{"compound": "TaZr2C3", "space_group": "Immm", "method": "r2SCAN+D3(BJ)-ATM", "volume [Å³/atom]": 12.2}
{"compound": "Ti10GeBi6", "space_group": "P-31m", "method": "r2SCAN", "net spin moment (with spin-orbit coupling) [μB per formula unit]": 0.30}
{"compound": "C8H12N6NiO6", "space_group": "P2_1/c", "method": "r2SCAN+rVV10", "electrons per atom (filled shells, Ni 3d)": 8.3, "band centre from the valence band top (filled shells, Ni 3d) [eV]": -1.22, "electrons per atom (filled shells, C 2p)": 2.4, "band centre from the valence band top (filled shells, C 2p) [eV]": -6.34, "electrons per atom (filled shells, O 2p)": 4.8, "band centre from the valence band top (filled shells, O 2p) [eV]": -4.08}
{"compound": "CsAlSe3", "space_group": "Cc", "system": "+1.6% biaxial strain in the (001) plane, other dimensions held", "method": "HSE06", "remark": "without LO-TO splitting", "highest zone-center phonon frequency [cm-1]": 403}
{"compound": "SrIn2NpBr8", "space_group": "P2/m", "method": "r2SCAN+rVV10", "hole mass (at 19° from c) [m_e]": 2.3, "hole mass (at 19° from the normal to the bc plane) [m_e]": 5.3, "hole mass (along b) [m_e]": 7.0}
{"compound": "Fe2Ni7", "space_group": "P-31m", "system": "Pd substituting for Ni (next to 6 Fe and 6 Ni), 1 in 21", "method": "PBEsol", "density of states within about 0.4 eV of the Fermi level [states/eV per atom]": 1.117, "spin polarisation near the Fermi level [%]": -55.28, "net spin moment of the cell [μB]": 28.97, "largest spin moment on one atom [μB]": 2.648}
{"compound": "MoCdTlF7", "space_group": "Cmcm", "method": "r2SCAN+U", "electrons per atom (filled shells, Mo 4d)": 3.4, "band centre from the valence band top (filled shells, Mo 4d) [eV]": -3.66, "electrons per atom (filled shells, F 2p)": 5.6, "band centre from the valence band top (filled shells, F 2p) [eV]": -4.02}
{"compound": "NbTa2TiC4", "space_group": "I-4m2", "method": "mBEEF", "density of states within about 0.2 eV of the Fermi level [states/eV per atom]": 0.312}
{"compound": "Ga2Tl2Se3Te", "space_group": "R3m", "system": "+0.8% isotropic strain within the (0001) plane", "method": "rVV10", "remark": "without LO-TO splitting", "highest zone-center phonon frequency [cm-1]": 256}
{"compound": "NiLa6Ge2", "space_group": "P-62m", "method": "r2SCAN", "states at the Fermi level [per eV per atom]": 1.12}
{"compound": "InCdF5", "space_group": "C2/c", "method": "r2SCAN", "energy above hull [meV/atom]": 48, "cohesive energy [eV/atom]": 3.75, "density [g/cm³]": 4.87}
{"compound": "CsRbCdH4", "space_group": "Cmcm", "method": "r2SCAN", "volume [Å³/atom]": 23.7}
{"compound": "CoNaF3", "space_group": "Pnma", "method": "r2SCAN+U shifted to the HSE06 gap", "onset of direct absorption at 1 per μm [eV]": 6.25, "theoretical onset above band gap [eV]": 1.18, "onset of direct absorption at 10 per μm [eV]": 6.31, "direct absorption at 589 nm [per μm]": 0.00, "efficiency of an ideal solar cell 0.5 μm thick by direct absorption [%]": 0.0}
{"compound": "Be2Ge2AsP3", "space_group": "C2", "method": "r2SCAN", "largest Pockels coefficient [pm/V]": 1.32, "largest n3r [pm/V]": 42.1, "largest n3r over the permittivity along the field [pm/V]": 3.78}
{"compound": "CoZnMgF6", "space_group": "P-31c", "method": "r2SCAN+U", "field gradient Vzz (F) [×10²¹ V/m²]": -7.45, "field gradient's asymmetry (F)": 0.42}
{"compound": "Na2TlVCl6", "space_group": "P1", "method": "r2SCAN+U+rVV10", "hole mass (at 7° from [10−1]) [m_e]": 1.7, "hole mass (at 9° from b) [m_e]": 2.7, "hole mass (at 10° from [1−11]) [m_e]": 16}
{"compound": "MnAgIO6", "space_group": "P312", "method": "r2SCAN", "mean Bader charge (Ag) [e]": 0.86, "mean Bader charge (Mn) [e]": 1.97, "mean Bader charge (I) [e]": 3.53, "mean Bader charge (O) [e]": -1.06}
{"compound": "Zn3Pr", "space_group": "Pnma", "method": "r2SCAN", "plasma energy (a) [eV]": 3.2, "plasma energy (b) [eV]": 3.0, "plasma energy (c) [eV]": 3.4}
{"compound": "Ge2As2Te5", "space_group": "P-3m1", "method": "r2SCAN+D4", "density [g/cm³]": 6.28, "energy above competing phases [meV/atom]": 39, "expt.": "density = 6.3 g/cm³ (trigonal, X-ray density)"}
{"compound": "ScSb", "space_group": "P213", "method": "rev-vdW-DF2", "remark": "doubtful: the gap is so narrow that the bands may be crossed or inverted", "theoretical smallest direct gap [eV]": 0.306}
{"compound": "NaIn2GaF6", "space_group": "Fm-3m", "system": "neutral In-on-Ga antisite, 40-atom cell", "method": "r2SCAN", "mean outward shift of the defect site's first shell of neighbours [Å]": 0.156, "largest shift of a host atom [Å]": 0.156}
{"compound": "Ir2RhCo", "space_group": "I4/mmm", "method": "r2SCAN", "mean interband ε2 from 800 to 2500 nm": 81}
{"compound": "AgY4La", "space_group": "P4/mmm", "method": "r2SCAN", "plasma frequency [eV]": 2.80, "rms Fermi velocity [×10⁵ m/s]": 3.34, "resistivity times mean free path [×10⁻¹⁶ Ω m²]": 22.2, "lowest plasma frequency [eV]": 1.29, "highest plasma frequency [eV]": 3.30, "resistivity times mean free path along best axis [×10⁻¹⁶ Ω m²]": 16.2}
{"compound": "In2Al5Sb4As3", "space_group": "R3m", "system": "at 3 GPa", "method": "PBEsol", "lowest optical phonon at the zone centre (negative if imaginary) [cm⁻¹]": 24.96}